DFT results

Q: What does r2SCAN meta-GGA give for TiIn₆ (Fm3̄m, No. 225) (fixed ZrIn₆ cell)?
A: The electronic density of states near the Fermi level (within about 0.2 eV) is 0.653 states/eV per atom and the DOS spin polarization near E_F is 19.95 %.

Task: estimate the r2SCAN+rVV10 result for Ba₄GeI₄ (C2/m, No. 12).
Answer: calculated energy band gap 0.47 eV

Task: estimate the r2SCAN+rVV10 with HSE06 band edges result for interstitial H in MgCdSe2 (P-4m2) (in the growth that favours it most).
Answer: defect formation enthalpy with the Fermi energy at midgap 1.71 eV

Q: What does r2SCAN meta-GGA give for LaBiAl2O6 (Imm2)?
A: The La a-axis RMS displacement at 298 K is 0.071 Å, the u_rms(La) along b at 298 K is 0.068 Å, the r.m.s. amplitude of thermal vibration of La along the c-axis at T = 298 K is 0.072 Å, the Bi a-axis RMS displacement at 298 K is 0.093 Å, the u_rms(Bi) along b at 298 K is 0.067 Å and the r.m.s. amplitude of thermal vibration of Bi along the c-axis at T = 298 K is 0.070 Å.

Q: What does r2SCAN+rVV10 give for Cs₂PaU₂S₆ (C2/m, No. 12)?
A: The magnetic moment on the protactinium atom is 1.01 Bohr magnetons and the magnetic moment on the uranium atom is 2.48 Bohr magnetons.

Q: What does r2SCAN+rVV10 give for TlInF₂ (P4mm, No. 99)?
A: The n(Tl 6s) per atom summed over filled states is 1.7, the band center ε_6s − E_VBM of occupied Tl states is -4.92 eV, the n(Tl 6p) per atom summed over filled states is 0.8, the band center ε_6p − E_VBM of occupied Tl states is -3.92 eV, the n(In 5s) per atom summed over filled states is 1.3 and the band center ε_5s − E_VBM of occupied In states is -3.31 eV.

Task: estimate the r2SCAN meta-GGA result for BiInGeO₅ (C2/c, No. 15).
Answer: m_h* (3° from a*) 1.9 m_e, b-axis hole effective mass 3.5 m_e and hole mass 3° off the c-axis 3.5 m_e

Task: estimate the r2SCAN+rVV10 result for a disordered solid solution of GaSb₁₋ₓNₓ (x = 0.067) (F4̄3m, No. 216).
Answer: energy of mixing 78.3 meV per atom, interaction parameter Ω 2.517 eV per shared site, ρ_calc 5.69 g/cm³ and excess volume relative to Vegard's law -0.2 %

Q: What does r2SCAN meta-GGA give for MgScNO (P4/mmm, No. 123) (under an applied pressure of 10 GPa)?
A: The lattice parameter a is 3.065 Å, the lattice constant c is 4.303 Å, the ρ_calc is 4.077 g/cm³, the mean distance to the closest neighbouring atom is 2.151 Å, the minimum first-shell distance around Mg is 2.151 Å and the longest Mg–neighbour distance in the first coordination sphere is 2.168 Å.

Q: What does r2SCAN+rVV10 give for Ba₆RhS₂Cl₃ (C2/m, No. 12)?
A: The magnetization is 0.026 T and the spin polarisation at the Fermi level is 0.0 %.

Task: estimate the r2SCAN+U result for monoclinic NaNiO₂.
Answer: energy offset ΔE to the next same-spin valence band 0.87 eV

Task: estimate the r2SCAN+rVV10 result for the (01-1) surface of Nb2Se9 (P-1) (ending in 3 Se over 2 Se).
Answer: outward relaxation of surface Se atoms relative to the slab center 0.01 Å

Task: estimate the DFT-LDA result for ZrW₂Mo₃N₆ (P312, No. 149) (remark: doubtful: it includes the strain energy of another functional's geometry).
Answer: formation energy -1.18 eV per atom

Q: What does r2SCAN meta-GGA give for SrMgGe (Pnma, No. 62)?
A: The single-crystal elastic constant C11 is 103 GPa, the single-crystal elastic constant C12 is 16.8 GPa, the single-crystal elastic constant C13 is 20.3 GPa, the single-crystal elastic constant C22 is 103 GPa, the single-crystal elastic constant C23 is 34.1 GPa and the single-crystal elastic constant C33 is 56.7 GPa.

Q: What does HSE06 hybrid DFT give for a random alloy of MgSiP1.767As0.233 (I-42d)?
A: The calculated E_gap with SO coupling is 1.93 eV and the calculated band-gap bowing is 0.30 eV.

Q: What does r2SCAN+U give for KPuBr₅ (C2/c, No. 15)?
A: The formation energy is -1.68 eV per atom.

Q: What does r2SCAN meta-GGA give for MgZnO2 (Pmc21)?
A: The explicit (electron-phonon) part of the temperature derivative of the energy gap at 300 K is -0.48 meV/K, the zero-point vibrational correction to the bandgap without lattice expansion is -371 meV and the electron-phonon renormalization of the band gap at 300 K (fixed lattice) is -453 meV.

Task: estimate the r2SCAN+rVV10 result for Al₂BiSb (R3m, No. 160).
Answer: atomic volume 30.5 Å3/atom

Q: What does r2SCAN with HSE06 band edges give for a thulium atom occupying a strontium lattice site in Sr₃Sc₂O₆ (I4/mmm, No. 139) (2a site at x = 0, y = 0, z = 0, growth conditions giving the lowest defect formation energy)?
A: The defect formation enthalpy with the Fermi energy at midgap is -1.14 eV.

Task: estimate the MACE-MPA-0 (machine-learned potential) result for Sc4SnO8 (C2/m).
Answer: formation energy -3.18 eV per atom

Task: estimate the r2SCAN meta-GGA result for La₂Pd₄InSi₃ (P4̄m2, No. 115).
Answer: perceptual lightness L* 77, a* coordinate in CIELAB color space -3, yellowness (b*) 9 and metric chroma C*_ab 10

Q: What does HSE06+D3(BJ) give for ZrSn2S6 (R-3) (on the lattice of ZrSn2Se6) (remark: without LO-TO splitting)?
A: The top zone-centre optical mode is 317 cm-1.

Q: What does r2SCAN meta-GGA give for Ag₆MnCl₁₂ (R3̄, No. 148)?
A: The energy width of the spin-wave spectrum is 55 meV.

Task: estimate the r2SCAN meta-GGA result for Li₆MoN₄ (P4₂/nmc, No. 137).
Answer: atomic volume 9.8 Å3/atom

Q: What does r2SCAN+U+rVV10 give for VClF2 (C2/m)?
A: The G is 21 GPa and the E-modulus is 54 GPa.

Q: What does r2SCAN meta-GGA give for ScSi4B18C (C2/m)?
A: The mean net atomic charge of Sc from Bader analysis is 1.77 e, the mean net atomic charge of Si from Bader analysis is 1.08 e, the mean net atomic charge of B from Bader analysis is -0.25 e and the mean net atomic charge of C from Bader analysis is -1.62 e.

Q: What does PET-OMat-S (machine-learned potential) give for CaAgAs (F4̄3m, No. 216)?
A: The formation energy is -0.58 eV per atom.

Task: estimate the r2SCAN meta-GGA result for Ca₂Au₇Zn₁₂ (P6̄, No. 174).
Answer: n(Au 5d) per atom summed over filled states 9.8, centroid of the occupied Au 5d PDOS (E_F = 0) -5.09 eV, n(Zn 3d) per atom summed over filled states 10 and centroid of the occupied Zn 3d PDOS (E_F = 0) -7.59 eV

Task: estimate the r2SCAN+rVV10 result for Si₃₁.₈Al₉O₂₃.₇N₃₅.₅ glass (remark: a learned potential made the glass).
Answer: volumetric mass density 2.899 g/cm³, E-modulus 178.016 GPa, ⟨CN_cation⟩ 4.029, average distance between bonded atoms 1.735 Å and energy of formation -1.797 eV per atom

Q: What does r2SCAN meta-GGA give for Pt₂PdSn (P4/mmm, No. 123)?
A: The Re(ε) at 633 nm is -2.0 and the imaginary dielectric function ε_2(633 nm) is 43.

Q: What does r2SCAN shifted to the HSE06 gap give for Hf₂ON₂ (P1, No. 1)?
A: The refractive index n at 46° from [100] (λ = 589 nm) is 2.55, the refractive index at 589 nm in a direction 39° from the b axis is 2.58 and the refractive index n at 48° from [100] (λ = 589 nm) is 2.60.

Q: What does r2SCAN meta-GGA give for Ca₂YSbO₆ (P2₁/c, No. 14)?
A: The calculated energy band gap is 4.72 eV.